{"compound": "monoclinic KZn(BH4)Cl2", "space_group": "No. 11", "method": "DFT (r2SCAN)", "remark": "has imaginary modes", "most negative phonon frequency [cm-1]": -69, "high-frequency edge of the phonon DOS [cm-1]": 2561}
{"compound": "Sr3Sn2O7", "space_group": "Cmcm", "method": "DFT (r2SCAN)", "remark": "has imaginary modes", "most negative phonon frequency [cm-1]": -55, "high-frequency edge of the phonon DOS [cm-1]": 768}
{"compound": "monoclinic SrSi(AsO4)2", "space_group": "No. 12", "method": "DFT (r2SCAN)", "remark": "has imaginary modes", "most negative phonon frequency [cm-1]": -48, "high-frequency edge of the phonon DOS [cm-1]": 1028, "highest Γ-point LO phonon wavenumber [cm-1]": 1028}
{"compound": "trigonal YFeIrO6", "space_group": "No. 163", "method": "r²SCAN+U", "remark": "has imaginary modes", "most negative phonon frequency [cm-1]": -24}